We ran r2SCAN+U on Mn2O6Te [#3] and found that its net magnetic moment is 8.00 μB per formula unit. When CeO4Th [#166] is calculated with r²SCAN, the net magnetic moment is 0.00 μB per formula unit. We ran r2SCAN+rVV10 on C6FRb [#164] and found that its net magnetic moment is 0.00 μB per formula unit. We ran r2SCAN+rVV10 on SnReSe4 [C2/m] (remark: another spin order may be lower) and found that its net magnetic moment is 2.48 μB per formula unit.